Computed values

DFT (r2SCAN) predicts that La2Rh5Zn2Bi in P4/mbm has a first-neighbor distance r(Rh–Zn) of 2.50 Å, a first-neighbor distance r(La–Zn) of 2.84 Å and a first-neighbor distance r(Rh–Bi) of 2.90 Å.
DFT (r2SCAN) predicts that HfRuSi2 in Immm has a shortest Si–Si distance of 2.31 Å, a first-neighbor distance r(Ru–Si) of 2.42 Å and a first-neighbor distance r(Hf–Si) of 2.70 Å.
DFT (r2SCAN) predicts that Pd₄Zr₃Ge₄ in Immm has a first-neighbor distance r(Pd–Ge) of 2.46 Å and a first-neighbor distance r(Zr–Ge) of 2.85 Å.
DFT (r2SCAN) gives hexagonal perovskite Ru₂Ba₃NaO₉ a first-neighbor distance r(Ru–O) of 1.84 Å, a first-neighbor distance r(Na–O) of 2.22 Å and a first-neighbor distance r(Ba–O) of 2.93 Å.
DFT (r2SCAN) predicts that AgPd3S4 in P42/m has a first-neighbor distance r(Pd–S) of 2.33 Å and a first-neighbor distance r(Ag–S) of 2.53 Å.
DFT (r2SCAN) predicts that Rh₃Sr₂Ge₅ in Ibam has a first-neighbor distance r(Rh–Ge) of 2.49 Å and a first-neighbor distance r(Sr–Ge) of 3.12 Å.
r²SCAN+rVV10 predicts that In₄As₃S in I4̄2m has a first-neighbor distance r(In–As) of 2.65 Å and a first-neighbor distance r(In–S) of 2.65 Å.
DFT (r2SCAN) predicts that CuPt₄Mn in P2₁/m has a first-neighbor distance r(Mn–Pt) of 2.66 Å, a first-neighbor distance r(Pt–Cu) of 2.66 Å and a shortest Pt–Pt distance of 2.73 Å.
DFT (r2SCAN) predicts that AuMgSr₆ in Amm2 has a first-neighbor distance r(Mg–Au) of 2.75 Å, a first-neighbor distance r(Sr–Au) of 3.26 Å, a first-neighbor distance r(Sr–Mg) of 3.49 Å and a shortest Sr–Sr distance of 4.01 Å.
DFT (r2SCAN) gives SnF₃ in Fm3̄m a first-neighbor distance r(Sn–F) of 1.98 Å.
r²SCAN+rVV10 gives BiHo₂Tl₃Te₆ in C2/m a first-neighbor distance r(Ho–Te) of 3.07 Å, a first-neighbor distance r(Bi–Te) of 3.13 Å and a first-neighbor distance r(Tl–Te) of 3.38 Å.
r²SCAN+rVV10 predicts that InCuTeS in I2₁2₁2₁ has a first-neighbor distance r(Cu–S) of 2.30 Å, a first-neighbor distance r(In–S) of 2.55 Å and a first-neighbor distance r(Cu–Te) of 2.59 Å.